rMS-RPBEl predicts that AlB5P5As (Pm) has a unit cell volume of 162.0 Å³, a number of formula units Z of 1 and a volume per atom of 13.50 Å³.
r2SCAN gives TaBO4 (I41/amd) a unit-cell volume (Z = 4) of 212.4 Å³.
PBEsol predicts that MnHfO$_3$ (R3c, #161) (remark: not the ground state) has a volume of the conventional unit cell (hexagonal axes, 30 atoms) of 353.1 Å³.
vdW-DF3-opt2 predicts that AlGa (Cm, #8) has a conventional cell volume of 538.5 Å³ and a number of atoms in the cell of 24.
PBE predicts that LaCoIn$_4$ (Cmcm, #63) has a unit cell volume of 561.4 Å³ and a number of atoms in the cell of 24.
r2SCAN gives La$_3$PdAg$_2$In$_3$ (P$\bar{6}$2m, #189) a unit cell volume of 228.0 Å³ and a number of atoms in the cell of 9.
PET-MAD-S 1.6 (machine-learned potential) gives vacancy-ordered double perovskite cesium hexachlorostannate (Fm$\bar{3}$m, #225) a unit cell volume of 1148 Å³ and a number of atoms in the cell of 36.
r2SCAN predicts that Y$_2$RuO$_6$ (P2$_1$/c, #14) has a unit cell volume of 230.2 Å³ and a number of formula units Z of 2.
r2SCAN predicts that HfZrRhIr (F$\bar{4}$3m, #216) has a volume of the conventional unit cell (16 atoms) of 280.5 Å³.
PBEsol predicts that CsSmCdSe3 (Cmcm) has a unit cell volume of 752.2 Å³, a number of formula units Z of 4 and a volume per atom of 31.34 Å³.
r2SCAN predicts that Tl$_2$CrCl$_4$ (I4/mmm, #139) has a cell volume (Z = 2) of 389.3 Å³.
PBE predicts that Fe$_2$CoPt (Amm2, #38) has a unit cell volume (24 atoms) of 306.3 Å³ and a volume per atom of 12.76 Å³.